Task: estimate the PBEsol result for Zr2VIn3 (R-3m).
Answer: net magnetic moment 0.14 μB per atom

Task: estimate the HSE06 result for a neutral O vacancy (site 4 of 4) in ZnV₂O₄ (No. 160) (28-atom supercell, elemental reference states) (remark: doubtful: it includes the strain energy of another functional's geometry).
Answer: formation energy 4.87 eV

Q: What does r2SCAN give for Ni₂Cu (No. 139) (remark: metallic, and in good metals electrons carry most of the heat)?
A: The bulk over shear modulus is 2.28, the longitudinal sound speed is 5.82 km/s, the transverse sound speed is 3.06 km/s, the mean sound speed is 3.42 km/s, the Debye temperature is 461 K and the minimum lattice thermal conductivity is 1.4 W/(m K).

Task: estimate the r2SCAN result for LaCo₂Sn₂ (No. 12).
Answer: volume 21.1 Å³ per atom